First-principles data

According to r²SCAN, lithium tantalate (P2<sub>1</sub>/c) has a unit cell volume (40 atoms) of 481.2 Å³ and a volume per atom of 12.03 Å³. At the PET-OMat-S (machine-learned potential) level, Pd<sub>3</sub>Ga<sub>7</sub> (Im-3m) shows a conventional cell volume (40 atoms) of 713.8 Å³. At the r²SCAN level, Pd<sub>3</sub>PtGe<sub>4</sub> (Pm) shows a cell volume of 129.8 Å³ and a number of atoms in the cell of 8. According to GGA-PBE, fluorite-type CuAl2 (Fm-3m) has a unit cell volume (Z = 4) of 193.7 Å³ and a volume per atom of 16.15 Å³. At the GGA-PBEsol level, Pt<sub>3</sub>O<sub>8</sub> (R-3) shows a volume of the unit cell (hexagonal axes) of 348.0 Å³ and a number of formula units Z of 3. At the r²SCAN+U level, mullite-type YMn2O5 shows a volume of the unit cell (32 atoms) of 350.7 Å³. At the MS-B86bl level, Ta<sub>4</sub>SnC<sub>2</sub>As (P-6m2) shows a volume of the conventional unit cell (Z = 1) of 118.5 Å³ and a volume per atom of 14.82 Å³. According to r²SCAN+rVV10, Sn<sub>2</sub>OF<sub>2</sub> (C2/m) has a cell volume V (Z = 4) of 360.8 Å³.